Mg6Y6Rh2Ag2ZnAu [P-6] was studied in TM (remark: doubtful: it includes the strain energy of another functional's geometry), where its mixing energy relative to Mg3Y3RhAgZn and Mg3Y3RhAgAu in the P-6 structure equals 2.466 meV/atom.